First-principles data

formula, symmetry, theory, E_f [eV per atom]
Mg5Hg3Ga2, P4/mmm, DFT (r2SCAN), -0.2